triclinic ReTe<sub>2</sub>Cl<sub>12</sub> (space group P-1, #2) / DFT-LDA (remark: other calculations of this phase find no net moment) / total spin moment: 3.0 μB per formula unit
triclinic TiAuCl<sub>6</sub> (space group P-1, #2) / MS0 (remark: another spin order may be lower) / magnetic moment: 0.96 μB per formula unit